| formula | space group | functional | result |
|---|---|---|---|
| Sc6MgAl2 | P42/mnm | r²SCAN | Sc 3d PDOS at E_F (states/eV/Sc atom) 0.97; Al 3p PDOS at E_F (states/eV/Al atom) 0.32 |
| Zr₄RhC₂ | Cmcm, #63 | r²SCAN | real part of the relative permittivity at 633 nm 0.87; imaginary dielectric function ε_2(633 nm) 15 |